Computed values

- Ca<sub>3</sub>Rh<sub>4</sub>Sb<sub>4</sub> in #71: DFT (r2SCAN) unscreened plasma frequency 3.10 eV, Fermi-surface rms average of v<sub>F</sub> 3.38 ×10⁵ m/s, interconnect figure of merit ρλ 19.2 ×10⁻¹⁶ Ω m², lowest free-carrier plasma energy 2.68 eV, largest principal plasma frequency 3.75 eV, resistivity scaling figure of merit ρλ for the best axis 13.5 ×10⁻¹⁶ Ω m²